First-principles data

[r2SCAN with HSE06 band edges] Pr2O2Te (I4/mmm), Te vacancy (remark: further charges may be stable): 0–0 transition energy for hole capture starting from charge state +1 = 1.65 eV, reorganization energy for hole capture by the q = +1 defect = 0.46 eV, ⟨ħω⟩ (h⁺ capture, initial q = +1) = 29 meV, Huang–Rhys factor (lower bound) for hole capture in the +1 charge state = 16.1, classical hole capture barrier (q = +1) = 0.77 eV, peak photon energy emitted if hole capture by the +1 charge state is radiative = 1.19 eV
[r2SCAN with HSE06 band edges] orthorhombic ZnWO3F2 (Cmcm, No. 63), zinc-site aluminum (remark: further charges may be stable): 0–0 transition energy for hole capture starting from charge state 0 = 4.48 eV, reorganization energy for hole capture by the q = 0 defect = 0.83 eV, ⟨ħω⟩ (h⁺ capture, initial q = 0) = 92 meV, classical hole capture barrier (q = 0) = 4.04 eV, peak photon energy emitted if hole capture by the 0 charge state is radiative = 3.65 eV, emission bandwidth at 300 K for hole capture by a center of charge 0 = 0.67 eV